Zr₃CuP (space group Cmcm) by DFT-PBEsol -> unit cell volume 379.4 Å³, number of atoms in the cell 20
Sc5In4Ga (space group P4/mmm) by DFT-r2SCAN -> unit cell volume 215.4 Å³, number of atoms in the cell 10, volume per atom 21.54 Å³
Na₄BaO₃ (space group R-3m) by r2SCAN+rVV10 -> unit cell volume (hexagonal axes, 24 atoms) 372.5 Å³
ordered Na₂MgSe₀.₅S₁.₅ (space group Pmm2) by SevenNet-l3i5 (machine-learned potential) -> unit cell volume (10 atoms) 260.6 Å³, volume per atom 26.06 Å³
CaGdCuSe2S (space group Cmcm) by DFT-r2SCAN -> unit cell volume (24 atoms) 538.1 Å³
Cs₄BaAu₆ (space group R-3c) by DFT-r2SCAN -> unit cell volume (hexagonal axes, Z = 6) 2742 Å³
LiMn₂F₉ (space group P321) by DFT-r2SCAN -> unit cell volume (12 atoms) 139.6 Å³
Ti₂AgAuZn₄ (space group P4/mmm) by MACE-MPA-0 (machine-learned potential) -> unit cell volume 129.0 Å³, number of atoms in the cell 8, volume per atom 16.12 Å³
Sc₃AsP₂ (space group Pnma) by DFT-r2SCAN -> unit cell volume 464.9 Å³, number of atoms in the cell 24
B20 CoGe (space group P2₁3) by DFT-PBEsol -> unit cell volume (Z = 4) 95.79 Å³
Mg₂HgIn₂Bi (space group Pm) by DFT-PBEsol -> unit cell volume (12 atoms) 292.9 Å³, volume per atom 24.41 Å³
KAlSiO₄ (space group I-4) by PBEsol+D3(BJ) -> unit cell volume 211.5 Å³, number of formula units Z 2, volume per atom 15.10 Å³
MgNi₃Sc₄ (space group Im-3m) by DFT-PBEsol -> unit cell volume 265.0 Å³, number of atoms in the cell 16
Nb₂Sn₅ (space group P-1) by r2SCAN+rVV10 -> unit cell volume (21 atoms) 479.9 Å³
As₂Se₃ (space group C2/m) by r2SCAN+D4 -> unit cell volume 486.6 Å³, number of atoms in the cell 20, volume per atom 24.33 Å³
C₂H₉N₄O₄P (space group Cc) by r2SCAN+rVV10 -> unit cell volume 700.0 Å³, number of atoms in the cell 80
Li2InPb (space group Fm-3m) by DFT-PBEsol -> unit cell volume 324.7 Å³, number of formula units Z 4, volume per atom 20.29 Å³
ordered LiBa₀.₅Ca₀.₅P (space group P-3m1) by DFT-HSE06 -> unit cell volume (6 atoms) 131.6 Å³
Hf₂Ni₂Au (space group P4/mbm) by SG4 -> unit cell volume (10 atoms) 155.2 Å³
WSe2 (space group C2/m) by r2SCAN+rVV10 -> unit cell volume (12 atoms) 256.1 Å³
Hf₆CuAs₂ (space group P-62m) by DFT-r2SCAN -> unit cell volume (Z = 1) 170.5 Å³
1T-TiSSe by rev-vdW-DF2 -> unit cell volume 60.55 Å³, number of atoms in the cell 3
BeMgSi₂As₄ (space group I-42m) by DFT-PBEsol -> unit cell volume 333.5 Å³, number of atoms in the cell 16
SrIr₂P₂ (space group P3₂21) by DFT-HSE06 -> unit cell volume (15 atoms) 275.0 Å³, volume per atom 18.33 Å³
CaMo₂O₄ (space group I4₁/amd) by r2SCAN+U -> unit cell volume (Z = 4) 381.9 Å³, volume per atom 13.64 Å³
CoPdSi₂ (space group P4/mmm) by DFT-PBEsol -> unit cell volume (Z = 1) 48.63 Å³
Pt2PdCo3 (space group P3m1) by DFT-HSE06 -> unit cell volume 83.47 Å³, number of atoms in the cell 6
In₃Al₂P₄As (space group C2) by PET-OMAD-S (machine-learned potential) -> unit cell volume 474.7 Å³, number of formula units Z 2
ordered In₀.₆Al₀.₄P₀.₆Sb₀.₄ (space group Imm2) by MACE-MPA-0 (machine-learned potential) -> unit cell volume (20 atoms) 541.4 Å³
InGa₅ScSb₇ (space group R3m) by DFT-PBEsol -> unit cell volume (hexagonal axes) 1271 Å³, number of formula units Z 3, volume per atom 30.26 Å³
VMoSi₂Ge₂ (space group Aem2) by DFT (LDA) -> unit cell volume 323.0 Å³, number of atoms in the cell 24
Sr3GeO5 (space group P4/ncc) by DFT-r2SCAN -> unit cell volume (36 atoms) 556.2 Å³